Computed values

Within r2SCAN, strontium metaniobate (space group C2/c, No. 15) is found to have a shear modulus of 55 GPa and a Young's modulus (Y) of 141 GPa. H-phase Ti2AlN was studied in LDA, where its volume equals 12.6 A^3/atom. Ca2Rh3GaSi4 (space group P-4m2, No. 115) was studied in r2SCAN, where its volume equals 16.9 A^3/atom. NaCuO2 (space group C2/m) was studied in r2SCAN, where its E_above_hull equals 0.0 meV/atom, its energy of cohesion equals 3.82 eV atom⁻¹ and its mass per unit volume equals 4.32 g/cm3. In experiments on HfO2 (phase not stated), the band gap is 5.8 eV (approximate value). Within DD-PBE0, cotunnite hafnium dioxide (space group Pnma, No. 62) is found to have a calculated largest gap near E_F of 5.190 eV and a calculated HOMO-LUMO energy gap ΔE_HL of 5.190 eV. SrTeS3 (space group Pna2_1, No. 33) was studied in r²SCAN+rVV10 shifted to the HSE06 gap, where its calculated E_onset − E_g equals 0.08 eV, its direct absorption onset at α = 10 μm⁻¹ equals 2.66 eV, its linear absorption coefficient (direct transitions, 589 nm) equals 1.1 per μm and its ideal solar cell efficiency η (thickness L = 0.5 μm, direct absorption) equals 20.2 %. Te5Br2 (space group C2/c) was studied in r²SCAN+rVV10, where its E_above_hull equals 62 meV/atom, its energy of cohesion equals 2.31 eV atom⁻¹, its mass per unit volume equals 5.50 g/cm3 and its formation energy E_f calculated with spin–orbit coupling (SOC) equals -0.096 eV atom⁻¹. stannite Cu2HgSnS4 was studied in r2SCAN, where its mean linear thermal expansivity at 1000 K equals 10.9 ppm/K and its mean linear thermal expansivity at 1300 K equals 11.0 ppm/K.